Simulation summary

According to r²SCAN, the (110) surface of chalcopyrite GaAlAs2 in I-42d has a surface ionization potential of 5.40 eV.